Simulation summary

With r2SCAN, we obtain for CuPd₆Pa (P4/mmm) a Pa 6d PDOS at EF (states/eV/Pa atom) of 0.37, a Pa 5f PDOS at EF (states/eV/Pa atom) of 0.24, a Pd 4d PDOS at EF (states/eV/Pd atom) of 0.097 and a Cu 3d PDOS at EF (states/eV/Cu atom) of 0.24. With r2SCAN, we obtain for PtPd₂BaAs₂ (I4/mmm) a Ba 5d PDOS at EF (states/eV/Ba atom) of 0.30, a Pd 4d PDOS at EF (states/eV/Pd atom) of 0.33, a Pt 5d PDOS at EF (states/eV/Pt atom) of 0.16, an As 4s PDOS at EF (states/eV/As atom) of 0.072 and an As 4p PDOS at EF (states/eV/As atom) of 0.45. With r2SCAN+rVV10, we obtain for Bi₂Ba₇SbO₂ (I4/mmm) a Ba 5d PDOS at EF (states/eV/Ba atom) of 0.58, a Bi 6s PDOS at EF (states/eV/Bi atom) of 0.006, a Bi 6p PDOS at EF (states/eV/Bi atom) of 0.078, a Sb 5s PDOS at EF (states/eV/Sb atom) of 0.011, a Sb 5p PDOS at EF (states/eV/Sb atom) of 0.066 and an O 2p PDOS at EF (states/eV/O atom) of 0.008. Calculations on Ga₂Zn₂MgSr (P3̄m1) with r2SCAN yield a Sr 4d PDOS at EF (states/eV/Sr atom) of 0.54, a Zn 3d PDOS at EF (states/eV/Zn atom) of 0.011, a Ga 4s PDOS at EF (states/eV/Ga atom) of 0.019 and a Ga 4p PDOS at EF (states/eV/Ga atom) of 0.49. With r2SCAN, we obtain for Sr2Au4Ga3Ge (P-4m2) a Sr 4d PDOS at EF (states/eV/Sr atom) of 0.41, an Au 5d PDOS at EF (states/eV/Au atom) of 0.10, a Ga 4s PDOS at EF (states/eV/Ga atom) of 0.072, a Ga 4p PDOS at EF (states/eV/Ga atom) of 0.52, a Ge 4s PDOS at EF (states/eV/Ge atom) of 0.058 and a Ge 4p PDOS at EF (states/eV/Ge atom) of 0.35. With r2SCAN, we obtain for Sr2Pt4ZnSi3 (P-4m2) a Sr 4d PDOS at EF (states/eV/Sr atom) of 0.49, a Pt 5d PDOS at EF (states/eV/Pt atom) of 0.33, a Zn 3d PDOS at EF (states/eV/Zn atom) of 0.013 and a Si 3p PDOS at EF (states/eV/Si atom) of 0.59. With r2SCAN, we obtain for SrIr2 (P63/mmc) a Sr 4d PDOS at EF (states/eV/Sr atom) of 0.16 and an Ir 5d PDOS at EF (states/eV/Ir atom) of 0.94. Calculations on PtTi₂ZrN (P4/mmm) with r2SCAN yield a Zr 4d PDOS at EF (states/eV/Zr atom) of 0.48, a Ti 3d PDOS at EF (states/eV/Ti atom) of 1.02, a Pt 5d PDOS at EF (states/eV/Pt atom) of 0.24 and a N 2p PDOS at EF (states/eV/N atom) of 0.033. With r2SCAN, we obtain for Ag4OF2 (C2/m) an Ag 4d PDOS at EF (states/eV/Ag atom) of 0.027, an O 2p PDOS at EF (states/eV/O atom) of 0.14 and a F 2p PDOS at EF (states/eV/F atom) of 0.011. With r2SCAN, we obtain for Zr10VBi5 (I422) a Zr 4d PDOS at EF (states/eV/Zr atom) of 0.78, a V 3d PDOS at EF (states/eV/V atom) of 0.57, a Bi 6s PDOS at EF (states/eV/Bi atom) of 0.008 and a Bi 6p PDOS at EF (states/eV/Bi atom) of 0.083. Calculations on Ag7CrF12 (R-3) with r2SCAN+U yield an Ag 4d PDOS at EF (states/eV/Ag atom) of 0.47, a Cr 3d PDOS at EF (states/eV/Cr atom) of 0.31 and a F 2p PDOS at EF (states/eV/F atom) of 0.15. Calculations on PaCe₂Na₃Se₆ (C2/m) with r2SCAN+rVV10 yield a Ce 5d PDOS at EF (states/eV/Ce atom) of 0.66, a Ce 4f PDOS at EF (states/eV/Ce atom) of 0.90, a Pa 6d PDOS at EF (states/eV/Pa atom) of 0.63, a Pa 5f PDOS at EF (states/eV/Pa atom) of 1.97 and a Se 4p PDOS at EF (states/eV/Se atom) of 0.048. With r2SCAN, we obtain for Ti4CrZn3 (P4/mmm) a Ti 3d PDOS at EF (states/eV/Ti atom) of 0.64, a Cr 3d PDOS at EF (states/eV/Cr atom) of 0.88 and a Zn 3d PDOS at EF (states/eV/Zn atom) of 0.009. With r2SCAN, we obtain for GaRh₂Sr₂ (Immm) a Sr 4d PDOS at EF (states/eV/Sr atom) of 0.31, a Rh 4d PDOS at EF (states/eV/Rh atom) of 0.42, a Ga 4s PDOS at EF (states/eV/Ga atom) of 0.097 and a Ga 4p PDOS at EF (states/eV/Ga atom) of 0.41. With r2SCAN, we obtain for Ga₅AuY (P4/mmm) an Y 4d PDOS at EF (states/eV/Y atom) of 0.37, an Au 5d PDOS at EF (states/eV/Au atom) of 0.092, a Ga 4s PDOS at EF (states/eV/Ga atom) of 0.097 and a Ga 4p PDOS at EF (states/eV/Ga atom) of 0.24. With r2SCAN, we obtain for Ga₃Ni₄MgY₂ (P4̄m2) an Y 4d PDOS at EF (states/eV/Y atom) of 0.76, a Ni 3d PDOS at EF (states/eV/Ni atom) of 0.50, a Ga 4s PDOS at EF (states/eV/Ga atom) of 0.055 and a Ga 4p PDOS at EF (states/eV/Ga atom) of 0.50. Calculations on CuRu₂Y₃ (P4/mmm) with r2SCAN yield an Y 4d PDOS at EF (states/eV/Y atom) of 0.47, a Ru 4d PDOS at EF (states/eV/Ru atom) of 0.47 and a Cu 3d PDOS at EF (states/eV/Cu atom) of 0.096. With r2SCAN, we obtain for Ni₄La₂Sb₃P (P4̄m2) a La 5d PDOS at EF (states/eV/La atom) of 0.31, a La 4f PDOS at EF (states/eV/La atom) of 0.076, a Ni 3d PDOS at EF (states/eV/Ni atom) of 0.44, a Sb 5s PDOS at EF (states/eV/Sb atom) of 0.020, a Sb 5p PDOS at EF (states/eV/Sb atom) of 0.25 and a P 3p PDOS at EF (states/eV/P atom) of 0.20. With r2SCAN, we obtain for Zn₃Ba (Pmmn) a Ba 5d PDOS at EF (states/eV/Ba atom) of 1.20 and a Zn 3d PDOS at EF (states/eV/Zn atom) of 0.008. Calculations on Sc4Ta2Ge3C3 (C2/c) with r2SCAN yield a Sc 3d PDOS at EF (states/eV/Sc atom) of 0.43, a Ta 5d PDOS at EF (states/eV/Ta atom) of 0.62, a Ge 4s PDOS at EF (states/eV/Ge atom) of 0.011, a Ge 4p PDOS at EF (states/eV/Ge atom) of 0.16 and a C 2p PDOS at EF (states/eV/C atom) of 0.079. With r2SCAN, we obtain for Ag₃Cu₂Pd₃ (Immm) a Pd 4d PDOS at EF (states/eV/Pd atom) of 0.20, a Cu 3d PDOS at EF (states/eV/Cu atom) of 0.080 and an Ag 4d PDOS at EF (states/eV/Ag atom) of 0.045. Calculations on Co₄Ti₅Zr (P4/mmm) with r2SCAN yield a Zr 4d PDOS at EF (states/eV/Zr atom) of 0.69, a Ti 3d PDOS at EF (states/eV/Ti atom) of 0.83 and a Co 3d PDOS at EF (states/eV/Co atom) of 0.22. Calculations on AlAu₄AgMg₂ (R3̄m) with r2SCAN yield an Ag 4d PDOS at EF (states/eV/Ag atom) of 0.039, an Au 5d PDOS at EF (states/eV/Au atom) of 0.058 and an Al 3p PDOS at EF (states/eV/Al atom) of 0.37. With r2SCAN, we obtain for AlZnCu₂Sr₂ (Ibam) a Sr 4d PDOS at EF (states/eV/Sr atom) of 0.88, a Cu 3d PDOS at EF (states/eV/Cu atom) of 0.11, a Zn 3d PDOS at EF (states/eV/Zn atom) of 0.011 and an Al 3p PDOS at EF (states/eV/Al atom) of 0.89. With r2SCAN, we obtain for GaPd₆V (P4/mmm) a V 3d PDOS at EF (states/eV/V atom) of 1.06, a Pd 4d PDOS at EF (states/eV/Pd atom) of 0.53, a Ga 4s PDOS at EF (states/eV/Ga atom) of 0.036 and a Ga 4p PDOS at EF (states/eV/Ga atom) of 0.097. Calculations on Ni₂TiZr (P2₁/m) with r2SCAN yield a Zr 4d PDOS at EF (states/eV/Zr atom) of 0.68, a Ti 3d PDOS at EF (states/eV/Ti atom) of 0.75 and a Ni 3d PDOS at EF (states/eV/Ni atom) of 0.24. Calculations on Sn₂Zn₃Ir₂ (P6₃/mmc) with r2SCAN yield an Ir 5d PDOS at EF (states/eV/Ir atom) of 0.49, a Zn 3d PDOS at EF (states/eV/Zn atom) of 0.013, a Sn 5s PDOS at EF (states/eV/Sn atom) of 0.075 and a Sn 5p PDOS at EF (states/eV/Sn atom) of 0.49. Calculations on MnAc₂N₄ (P2₁/m) with r2SCAN yield a Mn 3d PDOS at EF (states/eV/Mn atom) of 1.03, an Ac 6d PDOS at EF (states/eV/Ac atom) of 0.12, an Ac 5f PDOS at EF (states/eV/Ac atom) of 0.048 and a N 2p PDOS at EF (states/eV/N atom) of 0.25. Calculations on TiSb₂ (C2/m) with r2SCAN yield a Ti 3d PDOS at EF (states/eV/Ti atom) of 1.38, a Sb 5s PDOS at EF (states/eV/Sb atom) of 0.014 and a Sb 5p PDOS at EF (states/eV/Sb atom) of 0.35. Calculations on Zn₆Hf₆N (Fd3̄m) with r2SCAN yield a Hf 5d PDOS at EF (states/eV/Hf atom) of 1.44, a Zn 3d PDOS at EF (states/eV/Zn atom) of 0.026 and a N 2p PDOS at EF (states/eV/N atom) of 0.042. With r2SCAN, we obtain for PdMgSc₂ (P4/mmm) a Sc 3d PDOS at EF (states/eV/Sc atom) of 0.95 and a Pd 4d PDOS at EF (states/eV/Pd atom) of 0.15. With r2SCAN, we obtain for Zn₃Ir₂Ca (Cmcm) a Ca 3d PDOS at EF (states/eV/Ca atom) of 0.27, an Ir 5d PDOS at EF (states/eV/Ir atom) of 0.66 and a Zn 3d PDOS at EF (states/eV/Zn atom) of 0.019.